Simulation summary

Compound, Theory, Unscreened plasma energy of free electrons [eV], Sunlight absorbed by an opaque piece [%], Daylight through a 10 nm film [%], Mean interband ε2 from 800 to 2500 nm
alpha-Mn-type Sc5Re24, DFT (r2SCAN), 1.66, 40, 12, 48